Simulation summary

Within r2SCAN+SOC, Sc₄Sb₃Se (Pm3̄m, cubic) is found to have a unit-cell volume (Z = 1) of 194.1 Å³.